{"formula": "Ag1 Ba1 Pt1 Sb2", "sg": "No. 129", "xc": "r2SCAN+rVV10", "Re εr at 633 nm wavelength": 1.3, "ε″(633 nm)": 7.6}